First-principles data

According to r2SCAN, CeThSn6 in P4/mmm, tetragonal has a N(EF) including spin-orbit coupling of 0.73 per eV per atom.

At the r2SCAN level, Ti2RhAu in P4/mmm, tetragonal shows a N(EF) including spin-orbit coupling of 0.69 per eV per atom.

According to r2SCAN, TaNi9Sb2 in P4/mmm, tetragonal has a N(EF) including spin-orbit coupling of 0.47 per eV per atom.

At the r2SCAN level, Ta2V4W5 in P-1, triclinic shows a N(EF) including spin-orbit coupling of 0.91 per eV per atom and a cohesive energy including spin-orbit coupling of 6.54 eV atom⁻¹.

At the r2SCAN+rVV10 level, Sr6RhBi2 in P21/c shows a N(EF) including spin-orbit coupling of 0.22 per eV per atom.

According to r2SCAN, YScCTe in P63mc, hexagonal has a N(EF) including spin-orbit coupling of 0.15 per eV per atom.

At the r2SCAN level, TaNbMoMn in F-43m, cubic shows a N(EF) including spin-orbit coupling of 0.38 per eV per atom.

At the r2SCAN level, Ti3Mo3Sb2 in R32, rhombohedral shows a N(EF) including spin-orbit coupling of 0.48 per eV per atom.

At the r2SCAN level, Cu2Au5Si in Cmcm shows a N(EF) including spin-orbit coupling of 0.25 per eV per atom.

According to r2SCAN, Y2Pt2Al in Immm, orthorhombic has a N(EF) including spin-orbit coupling of 0.61 per eV per atom and a cohesive energy including spin-orbit coupling of 5.62 eV atom⁻¹.

According to r2SCAN, Ti10GaSb5 in I422, tetragonal has a N(EF) including spin-orbit coupling of 0.87 per eV per atom.

According to r2SCAN, LuPtAs in P63/mmc has a N(EF) including spin-orbit coupling of 0.21 per eV per atom.

At the r2SCAN level, Na2Mn2TaSe6 in C2/m shows a N(EF) including spin-orbit coupling of 0.15 per eV per atom.

According to r2SCAN, LiIrGa2 in Fm-3m, cubic has a N(EF) including spin-orbit coupling of 0.36 per eV per atom.

According to r2SCAN, ZrTaNb4 in C2/m has a N(EF) including spin-orbit coupling of 1.57 per eV per atom and a cohesive energy including spin-orbit coupling of 6.37 eV atom⁻¹.

According to r2SCAN+rVV10, Sr3La3MgTe8 in R-3m, rhombohedral has a N(EF) including spin-orbit coupling of 0.28 per eV per atom.

According to r2SCAN, Ta6NbMo2 in C2/m, monoclinic has a N(EF) including spin-orbit coupling of 0.97 per eV per atom.

According to r2SCAN, Ta6VFe5 in Cmmm, orthorhombic has a N(EF) including spin-orbit coupling of 0.75 per eV per atom and a cohesive energy including spin-orbit coupling of 6.10 eV atom⁻¹.

According to r2SCAN, Pd12Bi3Sb in P4/mmm has a N(EF) including spin-orbit coupling of 0.81 per eV per atom.

At the r2SCAN+rVV10 level, Tl3CrU2S6 in C2/m shows a N(EF) including spin-orbit coupling of 0.26 per eV per atom.

At the r2SCAN level, Y2CuAu4Al3 in P-4m2, tetragonal shows a N(EF) including spin-orbit coupling of 0.55 per eV per atom.

At the r2SCAN level, PaPtCu in P63/mmc shows a N(EF) including spin-orbit coupling of 0.63 per eV per atom.

At the r2SCAN level, MnFeOTe in P21/m, monoclinic shows a N(EF) including spin-orbit coupling of 0.27 per eV per atom.

According to r2SCAN, Ca4PtAg3 in P4/mmm, tetragonal has a N(EF) including spin-orbit coupling of 0.63 per eV per atom.

At the r2SCAN level, Ti5TaIr2 in P-4m2, tetragonal shows a N(EF) including spin-orbit coupling of 0.85 per eV per atom and a cohesive energy including spin-orbit coupling of 6.06 eV atom⁻¹.

According to r2SCAN, Nb12IrSn3 in Pmmm, orthorhombic has a N(EF) including spin-orbit coupling of 0.84 per eV per atom.

At the r2SCAN level, ordered Ba0.5Sr0.5Au in P4/mmm, tetragonal shows a N(EF) including spin-orbit coupling of 0.68 per eV per atom.

At the r2SCAN level, Sc6IrAu5 in Cmmm, orthorhombic shows a N(EF) including spin-orbit coupling of 0.56 per eV per atom.

According to r2SCAN, Ta3WMo4 in P4/mmm, tetragonal has a N(EF) including spin-orbit coupling of 0.49 per eV per atom.

According to r2SCAN, Ta2CN in P4/mmm, tetragonal has a N(EF) including spin-orbit coupling of 0.36 per eV per atom and a cohesive energy including spin-orbit coupling of 7.69 eV atom⁻¹.

According to r2SCAN+U+rVV10, Fr3Co2Br8 in R-3m has a N(EF) including spin-orbit coupling of 0.60 per eV per atom.

According to r2SCAN, Sr4GaBi in C2/c, monoclinic has a N(EF) including spin-orbit coupling of 0.21 per eV per atom.